compound  symmetry  functional  result
Ra₄AsI₅  Immm, No. 71  r²SCAN+rVV10  mean Bader basin volume (Ra) 34.8 Å³; mean Bader basin volume (As) 52.8 Å³; mean Bader basin volume (I) 56.9 Å³
SrLa2Rh4As4  Pmmm  r2SCAN  mean Bader basin volume (Sr) 17.9 Å³; mean Bader basin volume (La) 20.7 Å³; mean Bader basin volume (Rh) 20.4 Å³; mean Bader basin volume (As) 21.1 Å³
BaMo₃As₃  P6₃/m, No. 176  r2SCAN  mean Bader basin volume (Ba) 27.4 Å³; mean Bader basin volume (Mo) 15.2 Å³; mean Bader basin volume (As) 29.3 Å³
TaFeRh₂  P4/mmm, No. 123  r2SCAN  mean Bader basin volume (Ta) 12.7 Å³; mean Bader basin volume (Fe) 11.2 Å³; mean Bader basin volume (Rh) 16.5 Å³
vivianite (Fe₃(PO₄)₂·8H₂O)  -  r²SCAN+U+rVV10  mean Bader basin volume (Fe) 9.6 Å³; mean Bader basin volume (H) 1.7 Å³; mean Bader basin volume (P) 2.8 Å³; mean Bader basin volume (O) 14.8 Å³
La2In3Al2  C2/m  r2SCAN  mean Bader basin volume (La) 25.3 Å³; mean Bader basin volume (In) 28.9 Å³; mean Bader basin volume (Al) 21.9 Å³
YN  P63/mmc  r2SCAN  mean Bader basin volume (Y) 14.4 Å³; mean Bader basin volume (N) 19.9 Å³
MoCoP  P2₁/m, No. 11  r2SCAN  mean Bader basin volume (Mo) 12.9 Å³; mean Bader basin volume (Co) 9.9 Å³; mean Bader basin volume (P) 13.0 Å³